Crystal, Space group, Functional, Result
C6H6CuN8O4, #14, r2SCAN+rVV10, mean Bader basin volume (Cu) 11.4 Å³; mean Bader basin volume (C) 7.3 Å³; mean Bader basin volume (O) 15.7 Å³; mean Bader basin volume (N) 11.9 Å³; mean Bader basin volume (H) 5.4 Å³
InPdTi2, #123, DFT-r2SCAN, mean Bader basin volume (Ti) 12.4 Å³; mean Bader basin volume (Pd) 22.8 Å³; mean Bader basin volume (In) 21.4 Å³